Computed values

monoclinic In₃AlP₂As₂ in Pm / rev-vdW-DF2 / volume of the conventional unit cell 211.0 Å³ / number of formula units Z 1 / volume per atom 26.37 Å³
Ca2La2O5 in P-1 / r²SCAN / volume of the conventional unit cell (Z = 7) 983.4 Å³ / volume per atom 15.61 Å³
monoclinic LuSc₂Sn₃O₆ in C2/m / HSE / volume of the conventional unit cell (Z = 2) 369.8 Å³
monoclinic Al₂NiAg₃ in C2/m / HSE (remark: doubtful: it relaxed to a cell whose proportions differ from the given one's by over 8%) / volume of the conventional unit cell (Z = 2) 188.5 Å³